## largely disordered LuTi gate electrode on a-HfO$_2$
r2SCAN with HSE06 band edges results
remark: a learned potential made the glass; doubtful
hole barrier: 4.509 eV

## crystalline V$_3$Zr gate electrode on a-HfSiO$_4$, with 2 interfacial O atoms per nm²
r2SCAN with HSE06 band edges results
remark: a learned potential made the glass; doubtful
hole barrier: 4.632 eV

## Mn$_3$Co gate electrode on a-HfO$_2$
r2SCAN with HSE06 band edges results
remark: a learned potential made the glass; doubtful
hole barrier: 3.719 eV

## Ga$_3$Al gate electrode on a-HfO$_2$
r2SCAN with HSE06 band edges results
remark: a learned potential made the glass; doubtful
hole barrier: 4.176 eV

## Fm-3m NiSi2(110) on R3c BiAlO3(11-20)
r2SCAN+rVV10 with HSE06 band edges results
remark: this method failed a lab check: a barrier's change between two metals on one substrate
hole barrier: 3.09 eV

## PbTa gate electrode on a-ZrO$_2$
r2SCAN with HSE06 band edges results
remark: a learned potential made the glass; doubtful
hole barrier: 3.78 eV

## Ta$_3$Sc gate electrode on a-ZrO$_2$
r2SCAN with HSE06 band edges results
remark: a learned potential made the glass; doubtful
hole barrier: 4.164 eV

## GaN channel with an a-Dy$_{0.9}$Si$_{0.1}$O$_{1.55}$ dielectric
r2SCAN with hybrid band edges results
remark: a learned potential made the glass; 4f levels left out
hole barrier: 1.086 eV

## Pt$_3$Sn gate electrode on a-SiO$_2$
r2SCAN with HSE06 band edges results
remark: a learned potential made the glass; doubtful
hole barrier: 4.517 eV

## GaN channel with an a-Nb$_{0.7}$Si$_{0.3}$O$_{1.71}$N$_{0.43}$ dielectric
r2SCAN with hybrid band edges results
remark: a learned potential made the glass
hole barrier: 0.534 eV